DFT results

Q: What does HSE06 give for trigonal LiCrTe$_2$ (P$\bar{3}$m1, no. 164) (UUD spin structure)?
A: The computed E$_g$ is 0.4 eV.

Q: What does r2SCAN+U+rVV10 give for Cs3CuCl5 (I422)?
A: The depth of the opposite-spin VBM below the overall VBM is 0.01 eV and the opposite-spin CBM relative to the overall CBM is 4.24 eV.